Computed values

ordered AlP₀.₅As₀.₅ (No. 156)
functional: GGA-PBEsol
volume of the conventional unit cell (8 atoms): 173.3 Å³

Sn₅Cr₃Li₄O₁₆ (No. 8)
functional: r2SCAN+U
volume of the conventional unit cell: 628.9 Å³
number of atoms in the cell: 56
volume per atom: 11.23 Å³